DFT results

HSE run on HfO2 in Pca21, Si on Hf's site next to interstitial O (remark: some electrons of Si_Hf–O_i(-4) may be the host's own) finished: (2-/4-) defect level above the top of the valence band = 5.38 eV, (2-/4-) defect level below the bottom of the conduction band = 0.70 eV
r2SCAN with HSE06 band edges run on LaB3O6 (lanthanum metaborate) in C2/c, interstitial La (La_i) finished: (3+/2+) defect level above the top of the valence band = 4.22 eV, (3+/2+) defect level below the bottom of the conduction band = 3.17 eV, (0/-) defect level above the top of the valence band = 5.95 eV, (0/-) defect level below the bottom of the conduction band = 1.44 eV
r2SCAN with HSE06 band edges run on La3MgAlS7 in P63, Zr on La's site finished: (+/0) defect level above the top of the valence band = 2.26 eV, (+/0) defect level below the bottom of the conduction band = 1.11 eV, (0/-) defect level above the top of the valence band = 3.00 eV, (0/-) defect level below the bottom of the conduction band = 0.37 eV
HSE run on chalcopyrite AgGaSe2 in I-42d, Ga on Se's site (remark: further charges may be stable) finished: (3+/+) defect level above the top of the valence band = 0.19 eV, (3+/+) defect level below the bottom of the conduction band = 1.21 eV, (+/0) defect level above the top of the valence band = 0.89 eV, (+/0) defect level below the bottom of the conduction band = 0.51 eV, (0/-) defect level above the top of the valence band = 1.23 eV, (0/-) defect level below the bottom of the conduction band = 0.17 eV